DFT results

| Compound | Space group | Theory | Phonon entropy at 50 K [J/(mol K)] | Phonon entropy at 100 K [J/(mol K)] | Phonon entropy at 200 K [J/(mol K)] | Phonon entropy at 298 K [J/(mol K)] | Phonon entropy at 600 K [J/(mol K)] | Phonon entropy at 1000 K [J/(mol K)] |
|---|---|---|---|---|---|---|---|---|
| monoclinic C<sub>9</sub>H<sub>7</sub>NO<sub>4</sub>Zn | C2/c, No. 15 | r2SCAN+rVV10 | 15 | 57 | 145 | 224 | 429 | 634 |
| monoclinic GaInLa<sub>2</sub>O<sub>6</sub> | P2<sub>1</sub>/c, No. 14 | r2SCAN | 16 | 60 | 153 | 228 | 384 | 507 |
| hexagonal TaRhBa<sub>2</sub>O<sub>6</sub> | P6<sub>3</sub>/mmc, No. 194 | r2SCAN | 19 | 66 | 157 | 230 | 384 | 506 |
| monoclinic antimony telluroiodide (SbTeI) | C2/m, No. 12 | r2SCAN+rVV10 | 34.5 | 73.2 | 120.6 | 149.7 | 201.6 | 239.7 |
| tetragonal Ni<sub>2</sub>WC<sub>8</sub>N<sub>8</sub> | I4/mcm, No. 140 | r2SCAN | 25 | 82 | 207 | 321 | 572 | 781 |
| monoclinic Pt<sub>2</sub>La<sub>5</sub>O<sub>12</sub> | C2/m, No. 12 | r2SCAN | 32 | 114 | 285 | 428 | 724 | 958 |
| orthorhombic InZnLaS<sub>3</sub> | Pnma, No. 62 | r2SCAN | 37.2 | 91.8 | 174.0 | 229.2 | 330.6 | 406.2 |
| monoclinic ZnMnTiP<sub>3</sub>O<sub>12</sub> | Cc, No. 9 | r2SCAN+U | 23 | 77 | 196 | 301 | 542 | 751 |
| trigonal W<sub>3</sub>RbCl<sub>9</sub> | P-3, No. 147 | r2SCAN+U | 79 | 186 | 354 | 469 | 686 | 850 |
| rhombohedral BiCaO<sub>3</sub> | R3, No. 146 | r2SCAN | 10.0 | 32.5 | 79.0 | 117.0 | 195.5 | 257.5 |
| orthorhombic AlNaK<sub>2</sub>As<sub>2</sub> | Ibam, No. 72 | r2SCAN+rVV10 | 24.6 | 77.4 | 159.6 | 214.2 | 316.2 | 391.8 |
| NaInTe2 | I4/mcm | r2SCAN+rVV10 | 41.2 | 90.8 | 153.6 | 192.0 | 261.2 | 311.6 |
| cubic BeHg<sub>3</sub>Te<sub>4</sub> | P-43m, No. 215 | r2SCAN+rVV10 | 96.8 | 186.4 | 302.4 | 376.8 | 512.8 | 613.6 |
| monoclinic Al<sub>2</sub>GaP<sub>3</sub> | Cc, No. 9 | r2SCAN | 7.8 | 31.8 | 86.4 | 132.6 | 227.4 | 301.2 |
| tetragonal ordered In<sub>0.75</sub>Ga<sub>0.25</sub>Sb | I-42m, No. 121 | r2SCAN+rVV10 | 15.6 | 36.2 | 65.6 | 84.4 | 118.6 | 144.0 |
| monoclinic MnB<sub>2</sub>S<sub>4</sub>O<sub>16</sub> | P2<sub>1</sub>/c, No. 14 | r2SCAN+U | 37 | 104 | 237 | 352 | 635 | 892 |
| monoclinic MoO<sub>5</sub>P | Cc, No. 9 | r2SCAN+U | 6.3 | 25.9 | 71.4 | 112.0 | 205.1 | 286.3 |
| K2PtH4 | P42/mnm | r2SCAN | 28.0 | 65.8 | 119.0 | 156.8 | 239.4 | 313.6 |
| TaPd5Cu2 | I4/mmm | r2SCAN | 26.4 | 96.0 | 208.8 | 283.2 | 419.2 | 520.8 |
| tetragonal GaAgGeSe<sub>4</sub> | I-4, No. 82 | r2SCAN+rVV10 | 44.1 | 107.8 | 203.7 | 268.1 | 386.4 | 474.6 |
| monoclinic TiMn<sub>2</sub>S<sub>4</sub> | C2/m, No. 12 | r2SCAN | 14.7 | 58.1 | 141.4 | 202.3 | 318.5 | 406.7 |
| monoclinic OsInSr<sub>2</sub>O<sub>6</sub> | P2<sub>1</sub>/c, No. 14 | r2SCAN | 17 | 64 | 157 | 232 | 387 | 510 |
| IrSbTe | P213 | r2SCAN | 8.7 | 33.6 | 75.3 | 103.2 | 153.9 | 192.0 |
| monoclinic lanthanum oxyorthosilicate (La<sub>2</sub>SiO<sub>5</sub>) | C2/c, No. 15 | r2SCAN | 15.2 | 49.6 | 117.6 | 172.0 | 289.6 | 385.6 |